compound; space group; system; theory; r2SCAN-calculated critical temperature for superconductivity at a hole doping level of 0.1 per atom [K]; r2SCAN superconducting transition temperature from anisotropic theory with 0.1 holes per atom [K]; EPC constant λ at a p-type doping level of 0.1 holes/atom (r2SCAN); r2SCAN ωln for hole doping of 0.1 per atom [meV]
hexagonal H1 La1 Se1; P-6m2; carriers: holes, per-atom: 0.1; r²SCAN; 10.0; 11.8; 0.93; 15.4
rhombohedral Ge1 Se1 Sn1 Te1; R3m; carriers: holes, per-atom: 0.1; r²SCAN; 2.0; 2.1; 0.60; 8.4